Computed values

compound  space group  method  result
Pd₆Cu₂Ge  P6̄2m, No. 189  MACE-MPA-0 (machine-learned potential)  conventional cell volume (Z = 1) 131.9 Å³; volume per atom 14.65 Å³
NbCo₄Ti₅  P4/mmm, No. 123  r²SCAN  volume of the conventional unit cell (10 atoms) 141.9 Å³
Hf₂Au₃  I4/mmm, No. 139  PBEsol  volume of the conventional unit cell 184.1 Å³; number of formula units Z 2; volume per atom 18.41 Å³
MgHfIrGa  F4̄3m, No. 216  N12-SX  unit-cell volume (Z = 4) 267.0 Å³; volume per atom 16.69 Å³
rock-salt BaO  Fm-3m  PBEsol  cell volume V (Z = 4) 165.4 Å³
TaAl  P6̄m2, No. 187  PBEsol  unit cell volume 33.74 Å³; number of formula units Z 1; volume per atom 16.87 Å³
MnFeSe₄  P2/m, No. 10  r2SCAN+rVV10  volume of the unit cell (Z = 1) 120.8 Å³; volume per atom 20.13 Å³
Pd₅SnTe  P4/mmm, No. 123  r²SCAN  volume of the conventional unit cell (7 atoms) 123.8 Å³; volume per atom 17.68 Å³
LaCdTl  P6₃/mmc, No. 194  r²SCAN  unit cell volume (6 atoms) 170.3 Å³
TbYNi4  F-43m  PET-OMat-S (machine-learned potential)  volume of the unit cell (Z = 4) 367.5 Å³
SnSi  Imm2, No. 44  PBEsol  unit cell volume 236.1 Å³; number of formula units Z 4
SrLiTeF  P4/nmm, No. 129  r²SCAN  cell volume (Z = 2) 177.1 Å³
TaTiSi₂  Cmmm, No. 65  PBE  volume of the conventional unit cell 122.8 Å³; number of formula units Z 2
Ta₂RuAu  Fm3̄m, No. 225  r²SCAN  cell volume (16 atoms) 269.8 Å³
NaLiIn₂Cl₄  P1, No. 1  r2SCAN+rVV10  volume of the conventional unit cell (8 atoms) 205.7 Å³
TiNbMoGe  P4mm, No. 99  r²SCAN  unit cell volume (Z = 1) 64.36 Å³
Hf₃Te₂SH₃Br₃  Cm, No. 8  HSE06+D3  unit cell volume (24 atoms) 480.9 Å³; volume per atom 20.04 Å³
MgAl  P4/mmm, No. 123  PBEsol  unit cell volume (Z = 1) 37.81 Å³
InAlF₄  I4/mcm, No. 140  r²SCAN  cell volume V 328.3 Å³; number of formula units Z 4
InGa₂AlSb₃As  Cm, No. 8  PET-OMAD-S (machine-learned potential)  unit cell volume 458.2 Å³; number of formula units Z 2
Ag₃InSb₂  I4/mmm, No. 139  rev-vdW-DF2  volume of the unit cell (Z = 2) 286.6 Å³
SmPd₂Al₃  P6/mmm, No. 191  vdW-DF-cx  unit cell volume (Z = 1) 105.8 Å³
BaCaTiSnO₆  F4̄3m, No. 216  rigid-ion Morse (force field)  unit-cell volume (Z = 4) 512.3 Å³
Ni2MnGa  I4/mmm  r2SCAN+rVV10  cell volume V 94.80 Å³; number of formula units Z 2; volume per atom 11.85 Å³